Al$_{4}$CuCo$_{2}$ in I4/mmm, No. 139; r²SCAN; calculated E$_{g}$ 0.00 eV
α-alumina, substitutional Cl impurity at the O site neighboring a substitutional Y impurity at the Al site; PBE0; binding energy E$_{b}$ for $\mathrm{Cl_{O}}^{•}$ + $\mathrm{Y_{Al}}^{•}$ ⇌ ($\mathrm{Cl_{O}}$-$\mathrm{Y_{Al}}$)$^{••}$ (> 0 is attractive) 0.33 eV; binding energy E$_{b}$ for $\mathrm{Cl_{O}}^{•}$ + $\mathrm{Y_{Al}}^{×}$ ⇌ ($\mathrm{Cl_{O}}$-$\mathrm{Y_{Al}}$)$^{•}$ (> 0 is attractive) 0.46 eV
DyNiGa in Pnma; r²SCAN; DOS at E$_{F}$ 0.57 per eV per atom
Zn$_{3}$AuBa$_{4}$ in Pmm2, No. 25; r²SCAN; DOS at E$_{F}$ 0.90 per eV per atom